Simulation summary

* CsCl-type cobalt monosilicide (Pm-3m, cubic), -2.25% equibiaxial strain in (001), other strain components zero: hybrid DFT (HSE06) density of states within about 0.2 eV of the Fermi level 0.085 states/eV per atom, spin polarisation near the Fermi level 51.65 %, largest spin moment on one atom 1.063 μB, energy relative to the unstrained cell 17.44 meV/atom, mean in-plane stress, positive in tension -12.58 GPa